{"formula": "RhSn4", "sg": "I41/acd", "case": "(001) surface", "xc": "RPBE", "Ead of H using RPBE [eV]": 0.40, "RPBE-calculated adsorption energy E_ads for CO [eV]": -0.003, "RPBE adsorption energy of H relative to that of CO [eV]": 0.40}
{"formula": "Pt3Ni", "sg": "R-3m", "case": "(0001) facet, slab: large", "xc": "RPBE", "Ead of H using RPBE [eV]": -0.02, "Ead of O using RPBE [eV]": 2.23, "RPBE adsorption energy difference E_ads(H) − E_ads(O) [eV]": -2.25}
{"formula": "TiInS2", "sg": "R-3m", "case": "(0001) facet, slab: large", "xc": "RPBE", "Ead of H using RPBE [eV]": 0.56, "RPBE-calculated adsorption energy E_ads for OOH [eV]": 3.63, "RPBE adsorption energy of H relative to that of OOH [eV]": -3.06}
{"formula": "CuAl2-type FeGe2", "case": "(101) facet, slab: large", "xc": "RPBE", "Ead of H using RPBE [eV]": 0.08, "Ead of N using RPBE [eV]": 0.91, "RPBE adsorption energy difference E_ads(H) − E_ads(N) [eV]": -0.825}
{"formula": "Nb2HfC2", "sg": "R-3m", "case": "(01-15) facet, slab: large", "xc": "RPBE", "Ead of H using RPBE [eV]": -1.31}
{"formula": "Cr2FeS4", "sg": "C2/m", "case": "(20-1) facet", "xc": "RPBE", "Ead of H using RPBE [eV]": 0.20}
{"formula": "wurtzite AlAs", "sg": "P63mc", "xc": "RPBE", "remark": "+0.90 eV and +0.66 eV on other faces", "Ead of H using RPBE [eV]": 0.62}